{"formula": "Sc2HfAs3", "sg": "I4/mmm", "xc": "DFT (r2SCAN)", "shear modulus μ [GPa]": 70.7, "Young modulus [GPa]": 173, "negative ratio of transverse to axial strain": 0.23, "mass per unit volume [g/cm3]": 6.78, "hydrostatic bulk modulus [GPa]": 106, "universal elastic anisotropy index": 0.56}
{"formula": "Ca4AuSnN2", "sg": "Amm2", "case": "(110) surface, d_slab = 5.7 Å", "xc": "hybrid DFT (HSE06)", "theoretical VBM–CBM gap [eV]": 0.48}
{"formula": "Na6MnTe4", "sg": "P63mc", "xc": "r2SCAN+rVV10 and HSE06", "highest longitudinal piezoelectric constant e [C/m²]": 0.36, "piezoelectric coefficient d33 maximized over crystal orientation [pC/N]": 20.7, "max. shear d coefficient [pC/N]": 23.6, "magnitude of the hydrostatic piezoelectric coefficient dh [pC/N]": 6.0, "maximum longitudinal piezoelectric voltage coefficient g33* [mV m/N]": 226, "maximum thickness-mode electromechanical coupling coefficient k_t² [%]": 5.3}
{"formula": "TbHoO2(CN2)", "sg": "P3m1", "xc": "DFT (r2SCAN)", "electron effective mass mn* (density of states) [m₀]": 0.75, "CB effective density of states at room temperature [cm^-3]": 1.6e+19, "energy separation to the next conduction band [eV]": 1.17, "mh [m₀]": 2.9, "valence-band density-of-states effective mass [m₀]": 7.7, "effective density of states in the valence band at room temperature [cm^-3]": 5.4e+20}
{"formula": "Ba2GeSe2S2", "sg": "P21/m", "case": "(001) surface, ending in Ba over S", "xc": "r2SCAN+rVV10", "occupied surface-state level above the bulk VBM [eV]": 0.27, "mean in-plane tensile surface stress [N/m]": 0.4}
{"formula": "SrReO2N", "sg": "Pmma", "xc": "DFT (r2SCAN)", "mean Bader effective charge QB of Sr [e]": 1.62, "mean Bader effective charge QB of Re [e]": 2.28, "mean Bader effective charge QB of O [e]": -1.30, "mean Bader effective charge QB of N [e]": -1.31}
{"formula": "Cu2HgGeSe2Te2", "sg": "Fmm2", "case": "(110) surface, 6.0 Å film", "xc": "DFT (r2SCAN)", "avg. NN distance rNN [Å]": 2.397, "geometric slab thickness excluding atomic radii [Å]": 6.175, "shortest interatomic contact [Å]": 2.286}
{"formula": "Ti2AuSn", "sg": "P4/mmm", "xc": "DFT (r2SCAN)", "elastic constant C11 [GPa]": 184, "elastic constant C12 [GPa]": 111, "elastic constant C13 [GPa]": 90.4, "elastic constant C33 [GPa]": 205, "elastic constant C44 [GPa]": 79.3, "elastic constant C66 [GPa]": 89.8}
{"formula": "B2 RhZn", "xc": "the RPA on a reaction (on r2SCAN's orbitals)", "energy required to release solid zinc in the random-phase approximation [eV per Zn atom]": 0.84}
{"formula": "wurtzite magnesium telluride", "case": "I_Te center, growth conditions giving the lowest defect formation energy", "xc": "r2SCAN+rVV10 with HSE06 band edges", "remark": "further charges may be stable", "defect formation energy at the valence band maximum (q = +1) [eV]": -1.51, "defect formation energy at the valence band maximum (q = 0) [eV]": 1.81, "defect formation energy at the valence band maximum (q = -1) [eV]": 4.99}
{"formula": "Ag3Rh(PO4)2", "sg": "C2/m", "case": "(001) surface, ending in half a plane of Ag over O", "xc": "DFT (r2SCAN)", "E_surf [J/m2]": 0.55}
{"formula": "CsXeF7", "sg": "P213", "xc": "DFT (r2SCAN)", "E above hull [meV atom⁻¹]": 0.0, "atomisation energy per atom [eV atom⁻¹]": 2.07, "mass per unit volume [g/cm3]": 4.26, "formation energy per atom including spin-orbit coupling [eV atom⁻¹]": -1.304}